DFT results

Compound & Symmetry & Method & Result \\
\hline
Pd$_2$TiTa & P4mm, No. 99 & DFT-PBEsol & cell volume V (4 atoms) 62.59 Å³ \\
V$_3$HfSe$_8$ & P1, No. 1 & DFT-PBE & unit cell volume (12 atoms) 256.5 Å³; volume per atom 21.37 Å³ \\
GaAlAsSb & Pmm2 & DFT (LDA) & unit cell volume 100.5 Å³; number of formula units Z 1; volume per atom 25.11 Å³ \\
olivine-type Ca$_2$SiS$_4$ & - & DFT (r2SCAN) & unit-cell volume 692.2 Å³; number of formula units Z 4; volume per atom 24.72 Å³ \\
HfSi$_2$N$_4$ & R$\bar{3}$m, No. 166 & HSE06+D3 & unit-cell volume (hexagonal axes) 220.5 Å³; number of atoms in the cell 21; volume per atom 10.50 Å³ \\
Zr3NbSi2 & Cmcm & DFT (r2SCAN) & unit-cell volume 443.2 Å³; number of formula units Z 4 \\
Pb$_5$GeO$_8$ & P$\bar{1}$, No. 2 & r²SCAN+rVV10 & unit cell volume (14 atoms) 222.9 Å³ \\
CdZn4Te5 & Cm & DFT-PBEsol & cell volume 583.0 Å³; number of atoms in the cell 20 \\